First-principles data

Ba4Cl5Sb [#31] / r2SCAN meta-GGA / total spin moment per formula unit 0.00 μB
CoLuO3 perovskite / DFT (PBE) / net magnetic moment 0.00 μB per formula unit
C20CsHf25Sb10 [#12] / r2SCAN+rVV10 / total spin moment 0.00 μB per formula unit
AuSe2Sn3 [#139] / r2SCAN meta-GGA / total magnetic moment 0.00 μB/formula unit
Au2Ba8Rh3 [#12] / r2SCAN meta-GGA / net magnetic moment 0.60 μB per formula unit
BaPN2I [C2221] / r2SCAN+rVV10 / net moment 0.00 μB/formula unit
As16Ge8NaTlZn6 [#1] / r2SCAN meta-GGA / magnetic moment 0.00 μB/formula unit
CLa4O10Sc4 [#12] / r2SCAN meta-GGA / total magnetic moment 0.00 μB per formula unit
Ba3SrCu [P21/m] / r2SCAN meta-GGA / net magnetic moment 0.00 μB per formula unit
Mn3N2 [#167] / r2SCAN+rVV10 (remark: other calculations of this phase find no net moment) / total spin moment 8.87 μB per formula unit
AsBiMg2O6 [#62] / r2SCAN meta-GGA / magnetic moment 0.00 μB/formula unit
B4Ba2Rh5 [#70] / r2SCAN meta-GGA / net moment 0.00 μB/formula unit